DFT results

With vdW-DF3-opt2, we obtain for As₄XeKrO₆ (space group F4̄3m, no. 216) a density ρ of 3.32 g cm⁻³ and a ΔE vs. competing phases of 70 meV per atom.